* c-Zr3N4: GW (G₀W₀@r2SCAN) calculated minimum direct energy gap 1.47 eV, quasiparticle residue at the top of the valence band 0.77, quasiparticle weight at the conduction band minimum 0.80, calculated Eg (with SOC) 1.45 eV, calculated min. direct gap (incl. SOC) 1.45 eV [observed: band gap 1.6 eV (cubic (c-Zr3N4))]
* ScI3 (space group R-3), V_{Sc} defect: r2SCAN+rVV10 with HSE06 band edges charge-state transition level (2-/3-) referenced to the VBM 1.91 eV, charge-state transition level (2-/3-) under the CBM 1.13 eV